Calculated properties

Formula & Symmetry & Method & Result \\
\hline
Be2Au2Sc & #139 & r2SCAN & unit-cell volume (Z = 2) 153.7 Å³ \\
VPdPb3O6 & #167 & PBE+U & volume of the conventional unit cell (hexagonal axes) 984.7 Å³; number of atoms in the cell 66 \\
SrCa2Se3 & P-3m1 & PET-OMAD-S (machine-learned potential) & volume of the unit cell (Z = 1) 160.2 Å³; volume per atom 26.70 Å³ \\
Al2Fe3CoO8 & #20 & r2SCAN+U & volume of the unit cell 571.8 Å³; number of formula units Z 4 \\
InCu4Mg & #216 & PBEsol & volume of the unit cell 337.0 Å³; number of formula units Z 4 \\
OsMoV2 & #225 & r2SCAN & unit cell volume 221.6 Å³; number of atoms in the cell 16 \\
ZnP2 & Imm2 & r2SCAN & cell volume 226.6 Å³; number of atoms in the cell 12; volume per atom 18.88 Å³ \\
Hg3CdZnS2Te3 & #6 & Stillinger-Weber (force field) & unit-cell volume 573.2 Å³; number of atoms in the cell 20; volume per atom 28.66 Å³ \\
RhSrBaH5 & #44 & r2SCAN & unit cell volume (16 atoms) 240.5 Å³ \\
MnCdAl4O8 & F-43m & HSE06 & cell volume 570.6 Å³; number of atoms in the cell 56 \\
TiLuO3Cl & #12 & PET-MAD-S 1.6 (machine-learned potential) & unit cell volume (Z = 4) 347.5 Å³ \\
C12H4I4O2S4 & #2 & optPBE-vdW & unit-cell volume 461.3 Å³; number of formula units Z 1; volume per atom 17.74 Å³ \\
GaIn2Br3 & #71 & r2SCAN+rVV10 & cell volume V 399.2 Å³; number of atoms in the cell 12 \\
orthorhombic tridymite (silica) & #20 & PBEsol+D3 & cell volume (Z = 8) 320.2 Å³ \\
BaMg2LaCu & P4/mmm & AM05 & cell volume V (Z = 1) 148.6 Å³ \\
Zr2TaC3 & P-3m1 & r2SCAN & unit cell volume (Z = 1) 74.14 Å³ \\